formula	space group	theory	remark	result
Pt5InBi	P4/mmm, No. 123	r2SCAN	-	cell volume V (Z = 1) 127.3 Å³
MgGa2SiAs4	I-42m, No. 121	PET-OMat-S+D3(BJ) (machine-learned potential)	-	cell volume V 369.6 Å³; number of formula units Z 2
Ni2IrPtCu2Al2	P-4m2	SG4	-	cell volume V (Z = 1) 100.3 Å³
LiCuIn2S4	I-4, No. 82	r2SCAN	-	cell volume V (16 atoms) 350.7 Å³
Tl3CrBr6	P21/c, No. 14	r2SCAN+U+rVV10	-	cell volume V 628.0 Å³; number of atoms in the cell 20
CoAuCu2Zn4	Pmmm	SevenNet-l3i5 (machine-learned potential)	-	cell volume V (8 atoms) 109.6 Å³
ThNbSi3	P63/mmc, No. 194	r2SCAN	-	cell volume V (10 atoms) 188.8 Å³
BaLaIr2Ge2	P4mm, No. 99	HSE06	doubtful: it relaxed to a cell whose proportions differ from the given one's by over 8%	cell volume V (Z = 1) 153.1 Å³; volume per atom 25.52 Å³
Tl4ThSe4	C2/m, No. 12	HSE06+D3	-	cell volume V (18 atoms) 534.6 Å³; volume per atom 29.70 Å³
LuScPd2	Fm-3m, No. 225	r2SCAN	-	cell volume V (Z = 4) 302.9 Å³
Sr3Al2O6	I4/mmm	MACE-MPA-0 (machine-learned potential)	-	cell volume V (22 atoms) 291.3 Å³
Sr4PdAu7Sn2Ge6	I-42m	r2SCAN	-	cell volume V (40 atoms) 885.8 Å³
Hf2Zr4Ru5Pt2	I4/mmm	r2SCAN	-	cell volume V (26 atoms) 449.5 Å³
Bi4Ti3O12	I4/mmm	r2SCAN	-	cell volume V 477.6 Å³; number of atoms in the cell 38
BiZn2VO6	P-1, No. 2	r2SCAN	-	cell volume V 259.8 Å³; number of formula units Z 2
Zr2SiPS2	P-4m2, No. 115	r2SCAN+rVV10	-	cell volume V 101.0 Å³; number of formula units Z 1; volume per atom 16.84 Å³
Sr4Po3S	Pm-3m, No. 221	optB88-vdW	-	cell volume V 297.6 Å³; number of formula units Z 1
Cd2HgS3	Cmc21, No. 36	PET-OMAD-S (machine-learned potential)	-	cell volume V 598.2 Å³; number of atoms in the cell 24
Hf3NbO8	Cmmm, No. 65	MACE-MPA-0 (machine-learned potential)	-	cell volume V 259.5 Å³; number of atoms in the cell 24
In4TeSeS2	P1	MACE-MPA-0+D3(BJ) (machine-learned potential)	-	cell volume V (16 atoms) 478.0 Å³
TaMo	Pmmm	EAM (force field)	-	cell volume V 133.7 Å³; number of formula units Z 4; volume per atom 16.71 Å³
LaAgMgSe3	Pc, No. 7	r2SCAN+rVV10	-	cell volume V 1801 Å³; number of atoms in the cell 72; volume per atom 25.02 Å³
Sc2IrO5	Cm	HSE06	-	cell volume V 368.3 Å³; number of formula units Z 4
Ag3Al	Pmmn, No. 59	EAM (force field)	-	cell volume V 136.5 Å³; number of atoms in the cell 8
NbVRuC	P-3m1, No. 164	PBEsol	-	cell volume V (Z = 2) 98.84 Å³
YZnTlC2	P-4m2, No. 115	PBE	-	cell volume V 95.93 Å³; number of formula units Z 1
Ba3NiP2	Pnma, No. 62	r2SCAN+rVV10	-	cell volume V (Z = 4) 675.4 Å³
BaLa5Sn3	P63/mcm, No. 193	r2SCAN	-	cell volume V 603.0 Å³; number of atoms in the cell 18
Hg4TeS3	P-43m, No. 215	PBEsol	-	cell volume V 221.3 Å³; number of formula units Z 1
Li6NI2Br	Fm-3m, No. 225	r2SCAN	-	cell volume V (40 atoms) 790.8 Å³
PbBiF5	C2/c, No. 15	PBEsol	-	cell volume V 586.4 Å³; number of atoms in the cell 28; volume per atom 20.94 Å³
SrCo2In5	Immm	r2SCAN	-	cell volume V 363.5 Å³; number of formula units Z 2